We ran r2SCAN on MgAg2SiTe4 (I-4, No. 82) (remark: without LO-TO splitting) and found that its top optical phonon is 338 cm-1.